1. O6Ra2SbY (space group Fm-3m, No. 225): PET-MAD-S 1.6 (machine-learned potential) volume of the unit cell 632.0 Å³, number of formula units Z 4
2. Zn6SnO8 (space group Fm-3m): SevenNet-l3i5 (machine-learned potential) volume of the unit cell 671.2 Å³, number of atoms in the cell 60
3. Y4As3Sb (space group Cmmm): DFT (LDA) volume of the unit cell 389.6 Å³, number of formula units Z 2
4. intermetallic Pd3Zn2 (space group Cmmm, No. 65): DFT (r2SCAN) volume of the unit cell (20 atoms) 283.8 Å³
5. BiZnO2Cl (space group P21/m): r2SCAN+rVV10 volume of the unit cell (Z = 2) 177.2 Å³
6. intermetallic SrNi3 (space group R-3m, No. 166): DFT (PBEsol) volume of the unit cell (hexagonal axes) 538.2 Å³, number of atoms in the cell 36, volume per atom 14.95 Å³
7. barium zirconium tin oxide (Ba4ZrSnO8) (space group Cmmm, No. 65): PET-OMat-S (machine-learned potential) volume of the unit cell (28 atoms) 481.5 Å³
8. intermetallic Cs2RbIn9 (space group I-4m2, No. 119): DFT (PBEsol) volume of the unit cell (24 atoms) 829.6 Å³
9. Be2SeTe3Zn2 (space group Cm, No. 8): DFT (PBEsol) volume of the unit cell 374.5 Å³, number of formula units Z 2, volume per atom 23.41 Å³
10. SrCu4P2 (space group R-3m): DFT (r2SCAN) volume of the unit cell (hexagonal axes, Z = 3) 328.1 Å³
11. lithium iridium oxide (Li3IrO4) (space group Cmmm, No. 65): SevenNet-l3i5 (machine-learned potential) (remark: not the ground state) volume of the unit cell (Z = 2) 149.2 Å³, volume per atom 9.326 Å³
12. KZnBi (space group P63/mmc): r2SCAN+rVV10 volume of the unit cell (Z = 2) 195.6 Å³, volume per atom 32.60 Å³